Calculated properties

1. quadruple perovskite DyCu3Fe4O12: r2SCAN+U maximum atomic-sphere spin moment excluding 4f moments 3.90 μB, total energy of the lowest non-AM ordering minus that of the lowest AM ordering -58 meV per magnetic atom